Calculated properties

We ran r²SCAN on LuMgF₅ (No. 19) (remark: without LO-TO splitting) and found that its highest-frequency Γ mode without LO–TO splitting is 578 1/cm.

When BaPbHf2O6 (Imm2) is calculated with HSE06, the total magnetic moment per atom is 0.00 Bohr magnetons per atom.